Simulation summary

Crystal; Symmetry; Case; Method; Remark; Result
MnGaTaO6; P42nm, No. 102; -; r2SCAN+U shifted to the HSE06 gap; -; "calculated optical absorption onset relative to Eg 0.76 eV; threshold energy for direct absorption of 10 per micrometer 3.79 eV; coefficient of direct absorption for 589 nm light 0.00 per μm; limiting efficiency of a 0.5-micrometre-thick solar cell based on the direct absorption spectrum 2.1 %"
HgBeSe2; P-4m2; -; r2SCAN meta-GGA; -; average volume per atom 22.7 Å³ per atom
C24H18Cl4Mn2N12; P-1, No. 2; -; r2SCAN + spin-orbit coupling; -; "MAE per unit volume 0.034 MJ/m³; E_MCA 0.072 meV per magnetic atom"
Li3ScTi2Se6; C2/m; -; r2SCAN meta-GGA; -; average volume per atom 19.6 Å³ per atom
amorphous InGaZnO4; -; Pd on In's site, mean over sites; HSE06 hybrid DFT; "this method missed its lab check; a learned potential made the glass"; "vertical trap level above the valence band edge for q = -3 → -2 2.55 eV; E_CBM − ε_vert(-3→-2) 0.09 eV"
Pt4AuCu; P4/mmm, No. 123; -; LDA (VWN); -; calculated band-gap energy 0.00 eV
2H-tungsten disulphide; P63/mmc, No. 194; Cl–vacancy complex (Cl_S–V_S); r2SCAN meta-GGA; -; "energy of the lowest-lying structure found with net charge +1 and pair distance 4.44 Å, referenced to the closest pair 0.11 eV; energy of the lowest-lying structure found with net charge +1 and pair distance 4.74 Å, referenced to the closest pair 0.05 eV"
Nb2MoSe2S4; Cm; -; r2SCAN+rVV10; -; "partial DOS of Nb 4d states at EF per eV and Nb atom 0.63; partial DOS of Mo 4d states at EF per eV and Mo atom 0.16; partial DOS of Se 4p states at EF per eV and Se atom 0.035; partial DOS of S 3p states at EF per eV and S atom 0.082"
interface between TiZr and amorphous ZrO2; -; -; r2SCAN meta-GGA; "a learned potential made the glass; this method failed a lab check: effective work function on HfO₂"; Φm,eff 3.713 eV
ordered Cd0.25Zn0.75S; R3m, No. 160; at a pressure of 3 GPa; PET-OMAD-S (machine-learned potential); -; softest optical mode frequency at q = 0 (negative if unstable) 38.38 cm^-1
interface between Nb3La and amorphous ZrO2; -; -; r2SCAN meta-GGA; "a learned potential made the glass; this method failed a lab check: effective work function on HfO₂"; Φm,eff 3.577 eV
Zr8C4N; P-4m2, No. 115; -; SevenNet-l3i5 (machine-learned potential); -; "elastic stiffness coefficient c44 70.86 GPa; νH 0.283; aggregate compressional wave velocity VP 6.656 km/s; polycrystalline transverse sound velocity 3.663 km/s; Debye temperature from elastic constants 482.0 K"